{"compound": "ZnMn₂GeO₆", "space_group": "R3", "method": "r²SCAN+U", "electron effective mass m* [m_e]": 1.90}
{"compound": "CuInS₂ (copper indium disulfide)", "space_group": "Pnma", "system": "(100) surface, 12.8 Å thin film", "method": "N12", "remark": "doubtful: it includes the strain energy of another functional's geometry", "γ_surf [J/m^2]": 0.21}
{"compound": "Bi2Sb4Se3Te6", "space_group": "Cm", "system": "sheet, 2 layers", "method": "rVV10", "cleaving energy [J/m^2]": 0.42}
{"compound": "TiVN₂", "space_group": "R-3m", "system": "double counting: following, kelvin: 600", "method": "PBEsol+DMFT at 600 K", "minimum of the magnetic-ion character at the VBM and at the CBM (DMFT, 0 if gapless or if the gap is set by a wide band) [%]": 0.00}
{"compound": "C14H12CoF2O6", "space_group": "P21/c", "method": "r²SCAN+rVV10", "formation energy relative to the convex hull [meV per atom]": 206, "cohesive energy [eV per atom]": 5.11, "calculated density [g/cc]": 1.83}
{"compound": "Y4InN5", "space_group": "R-3m", "method": "r2SCAN", "bulk modulus [GPa]": 171}
{"compound": "Ba₂Sr₂Bi₂S", "space_group": "I4/mmm", "system": "holes", "method": "r²SCAN with spin–orbit coupling", "remark": "The undoped crystal's own electrons and holes change the coefficient by 10 μV/K or more up to 10¹⁸ per cm³ at 600 K and up to 10¹⁹ at 900 K, and the second set's often at heavier doping and lower temperature too. Those values hang on the gap, and on giving electrons and holes the same relaxation time. r2SCAN usually makes a gap too narrow", "thermopower at 900 K for a doping level of 1e+18 cm⁻³ [μV K⁻¹]": 23, "thermopower at 900 K for a doping level of 1e+19 cm⁻³ [μV K⁻¹]": 314, "thermopower at 900 K for a doping level of 1e+20 cm⁻³ [μV K⁻¹]": 202, "thermopower at 900 K for a doping level of 1e+21 cm⁻³ [μV K⁻¹]": 61}
{"compound": "YRh₂Sn", "space_group": "P4/mmm", "method": "r2SCAN", "free-carrier plasma energy without interband screening [eV]": 3.96, "minimum unscreened plasma energy over polarizations [eV]": 2.88, "first (lowest) plasmon energy [eV]": 15.11, "total solar absorptance of an opaque surface [%]": 46, "fraction of daylight transmitted by a 10-nm-thick film [%]": 24, "spectral width of the hyperbolic regime [eV]": 0.00}
{"compound": "Mn₂Pd₂H", "space_group": "Cmce", "method": "r2SCAN", "bulk modulus [GPa]": 129}
{"compound": "Ga2In2As3Sb", "space_group": "P3m1", "method": "HSE06", "formation energy per atom [eV per atom]": -0.32}
{"compound": "Cs2NaCrF6", "space_group": "R-3m", "system": "at 300 K", "method": "r²SCAN+U", "median mean free path Λ of thermal energy carriers [nm]": 21, "thermal-conductivity-weighted median phonon group velocity [km s⁻¹]": 2.0, "median heat-carrier lifetime [ps]": 9.5}
{"compound": "ZnMnAsO₆", "space_group": "P-31c", "method": "r²SCAN+U", "number of 4p electrons per arsenic atom in filled states": 1.1, "occupied As 4p band center relative to the Fermi level [eV]": -5.66, "number of 2p electrons per oxygen atom in filled states": 4.9, "occupied O 2p band center relative to the Fermi level [eV]": -3.03}
{"compound": "In2CrCl2F2", "space_group": "P-1", "method": "r²SCAN with spin–orbit coupling", "magnetocrystalline anisotropy constant [MJ/m³]": 0.25, "magnetic anisotropy energy (MAE) [meV per magnetic atom]": 0.23}
{"compound": "Nb₃VSe₆", "space_group": "P6₃22", "system": "(0001) surface, terminated by a half layer of V over 3 Se", "method": "r2SCAN", "V magnetic moment (topmost sites, within atomic spheres) [μB]": 2.39}
{"compound": "TaPd₂Pt", "space_group": "P4/mmm", "system": "with the lattice vectors of VPd₂Pt", "method": "HISS", "lowest optical phonon frequency at Γ (imaginary shown as negative) [1/cm]": 108.4}
{"compound": "SrCu₂O₄", "space_group": "I4₁/a", "method": "r²SCAN with spin–orbit coupling", "remark": "The undoped crystal's own electrons and holes change the coefficient by 10 μV/K or more up to 10¹⁸ per cm³ at 600 K and up to 10¹⁹ at 900 K, and the second set's often at heavier doping and lower temperature too. Those values, of which some even have their sign reversed, hang on the gap, and on giving electrons and holes the same relaxation time. r2SCAN usually makes a gap too narrow. HSE06 gives these bands a gap of 2.30 eV; The holes are so heavy that they may hop rather than move in bands, which the calculation assumes", "intrinsic carrier concentration ni at T = 600 K [per cm³]": 1.3e+17, "intrinsic carrier concentration ni at T = 900 K [per cm³]": 5.5e+18}
{"compound": "Sc₂Zr₂Cd", "space_group": "I4/mmm", "method": "MACE-MPA-0 (machine-learned potential)", "second-order elastic constant C44 [GPa]": 53.51, "Poisson's ratio νH in the Hill approximation": 0.285, "longitudinal wave velocity of the polycrystalline aggregate [km s⁻¹]": 4.495, "transverse sound velocity vt of the polycrystalline aggregate [km s⁻¹]": 2.466, "elastic Debye temperature θD [K]": 287.8}
{"compound": "Cs₅InBr₆", "space_group": "C2/m", "method": "r²SCAN+rVV10", "formation energy relative to the convex hull [meV per atom]": 62, "cohesive energy [eV per atom]": 3.07, "calculated density [g/cc]": 3.88}
{"compound": "BaSiAs₃", "space_group": "P1", "method": "r²SCAN+rVV10", "elastic stiffness constant C24 [GPa]": 6.8, "elastic stiffness constant C25 [GPa]": 2.8, "elastic stiffness constant C26 [GPa]": -4.2, "elastic stiffness constant C34 [GPa]": 2.6, "elastic stiffness constant C35 [GPa]": -1.4, "elastic stiffness constant C36 [GPa]": -1.0}
{"compound": "Pt₂GeO₆", "space_group": "C2/m", "method": "r²SCAN+rVV10", "electron m* at 30° relative to [101] [m_e]": 0.60, "electron effective mass along the b axis [m_e]": 1.2, "electron m* at 11° relative to [10−1] [m_e]": 1.8}
{"compound": "monoclinic copper germanium sulphide", "system": "missing Ge atom", "method": "r²SCAN with HSE06 band edges", "ε(-2/-3) − Ev [eV]": 0.97, "Ec − ε(-2/-3) [eV]": 0.23}
{"compound": "Hf₃Pt", "space_group": "Cmcm", "method": "N12", "formation energy per atom [eV per atom]": -0.53}
{"compound": "TlTiSbO₄", "space_group": "P2₁/m", "method": "r²SCAN+rVV10", "mh* (7° from c*) [m_e]": 2.1, "hole effective mass along the b axis [m_e]": 2.6, "hole band mass in a direction inclined at 7° to [100] [m_e]": 4.5}
{"compound": "Mn₂Ga₂C", "space_group": "P6₃/mmc", "method": "r2SCAN", "remark": "the magnetic order is undecided", "largest atomic magnetic moment [μB]": 2.35, "saturation magnetic polarisation Js [T]": 0.85, "magnitude of the spin polarization at the Fermi level [%]": 20, "energetic preference for ferromagnetism over the lowest-lying alternative ordering [meV per magnetic atom]": 2}